Computed values

r²SCANh run on CsCl-type AuCs finished: ΔHf = -0.36 eV atom⁻¹
PBEsol run on AlGaCa (P6_3/mmc) finished: ΔHf = -0.38 eV atom⁻¹
r²SCAN run on NaZnAs (P4/nmm) finished: ΔHf = -0.54 eV atom⁻¹
OFR2 run on Ir2GeB2 (I4/mmm) finished: ΔHf = -0.13 eV atom⁻¹
r²SCAN+U run on Ni3Zn10O16 (C2/m) finished: ΔHf = -1.35 eV atom⁻¹
r²SCAN run on Pd2Cu2As (C2/c) finished: ΔHf = -0.17 eV atom⁻¹
r²SCAN run on PtPdAl3 (P-3m1), randomly substituted solid solution finished: ΔHf = -0.94 eV atom⁻¹
r²SCAN run on Ho2AcO9H9 (P6_3/m) finished: ΔHf = -2.09 eV atom⁻¹